Calculated properties

As4TeY5 [Immm, #71] by r2SCAN+rVV10 → calculated bandgap 0.0 eV
AgBr6CeTl [P-31c, #163] by r2SCAN+rVV10 → calculated bandgap 0.5 eV
Ca3InN3 [Cmcm, #63] by HISS → calculated bandgap 1.4 eV
K2HgPt(CN)6·2H2O [P2_1/c, #14] by r2SCAN+rVV10 → calculated bandgap 2.9 eV
C14H19ClO [P2_1/m, #11] by HSE06 → calculated bandgap 4.2 eV
SSeTe2Zn4 [P3m1, #156] by rMGGAC → calculated bandgap 1.6 eV